Calculated properties

PET-MAD-S 1.6 (machine-learned potential) gives SrTiCl<sub>6</sub> (strontium titanium chloride) in #166 a unit-cell volume (hexagonal axes) of 804.8 Å³, a number of atoms in the cell of 24 and a volume per atom of 33.53 Å³.
DFT-r2SCAN gives Sc3Ti in Imm2 a unit-cell volume (Z = 2) of 184.5 Å³.